Simulation summary

| compound | space group | theory | remark | result |
|---|---|---|---|---|
| Ba4S3O | Pm-3m | DFT (PBEsol) | - | cell volume V (Z = 1) 236.0 Å³ |
| AuCN | P6mm | HSE06+D3 | - | cell volume V 55.42 Å³; number of atoms in the cell 3; volume per atom 18.47 Å³ |
| CuLuO2 | R-3m, no. 166 | MACE-MPA-0 (machine-learned potential) | - | cell volume V (hexagonal axes, 12 atoms) 176.1 Å³ |
| CaAs2F12 | P-4m2, no. 115 | r2SCAN+rVV10 | - | cell volume V (15 atoms) 208.4 Å³ |
| Ni3MgGe2 | P6mm, no. 183 | DFT (PBEsol) | - | cell volume V (6 atoms) 84.12 Å³; volume per atom 14.02 Å³ |
| As2SeTe2 | R3m | PBE+D3(BJ) | - | cell volume V (hexagonal axes, Z = 3) 377.7 Å³; volume per atom 25.18 Å³ |
| BaPdO3 | R-3 | DFT (PBEsol) | - | cell volume V (hexagonal axes, Z = 6) 452.6 Å³ |
| ordered CsHgBrI1.5Cl0.5 | Pm, no. 6 | DFT (r2SCAN) | - | cell volume V 453.8 Å³; number of atoms in the cell 10 |
| NbWO5 | Amm2 | DFT (LDA) | doubtful: this method may have relaxed the cell to another structure than the given one | cell volume V (Z = 2) 183.6 Å³ |
| Mn3Sm2Sb4S12 | C2/m, no. 12 | vdW-DF2 | - | cell volume V (Z = 2) 1030 Å³ |
| Ni2PtCoFe4 | P4/mmm, no. 123 | EAM (force field) | doubtful: it relaxed to a cell whose proportions differ from the given one's by over 8% | cell volume V (8 atoms) 91.63 Å³; volume per atom 11.45 Å³ |
| Bi4GeTe7 | P-3m1 | r2SCAN0 | - | cell volume V 412.9 Å³; number of atoms in the cell 12; volume per atom 34.41 Å³ |
| Pb2GeSi | I212121 | PET-OMAD-S (machine-learned potential) | - | cell volume V 483.2 Å³; number of formula units Z 4 |
| Ge2N2O | Cmc21, no. 36 | vdW-DF | - | cell volume V 290.2 Å³; number of atoms in the cell 20; volume per atom 14.51 Å³ |
| Sr2ZnTeO6 | Fm-3m | DFT (PBE) | - | cell volume V 540.7 Å³; number of formula units Z 4; volume per atom 13.52 Å³ |
| perovskite GaYO3 | - | DFT (r2SCAN) | - | cell volume V (20 atoms) 219.6 Å³ |
| PbCdCu2S4 | I-42m, no. 121 | DFT (PBEsol) | - | cell volume V 344.1 Å³; number of atoms in the cell 16 |
| Au2K3Br5 | I4/mmm, no. 139 | DFT (r2SCAN) | - | cell volume V (Z = 2) 604.7 Å³ |
| hexagonal-diamond Ge | P63/mmc, no. 194 | DFT (PBEsol) | - | cell volume V (4 atoms) 91.29 Å³ |
| TbHTe | P-6m2 | DFT (r2SCAN) | - | cell volume V 59.04 Å³; number of formula units Z 1; volume per atom 19.68 Å³ |
| L12 Pb3U | - | DFT (PBEsol) | - | cell volume V 106.4 Å³; number of atoms in the cell 4 |
| Ag2MgZnH6 | Fm-3m | PET-OMat-S (machine-learned potential) | - | cell volume V (40 atoms) 411.4 Å³ |
| ZnMgTe2 | I-42d, no. 122 | r2SCAN+rVV10 | - | cell volume V 491.2 Å³; number of formula units Z 4; volume per atom 30.70 Å³ |
| ZrAgSi | P-6m2 | DFT (r2SCAN) | - | cell volume V (3 atoms) 52.50 Å³ |